First-principles data

Formula & Space group & Theory & ΔE_RPA (ZrBeSi-type phase − this phase) [meV/atom] & Absolute RPA energy difference relative to the ZrBeSi-type structure [meV/atom] \\
\hline
cubic BiRhZr & F-43m & the RPA on a second structure type (on r2SCAN's orbitals) & 302 & 302 \\